| formula | symmetry | theory | cell volume V (Z = 2) [Å³] |
|---|---|---|---|
| monoclinic Sn₂Si₃CGe₄ | Cm | GFN1-xTB (tight binding) | 425.6 |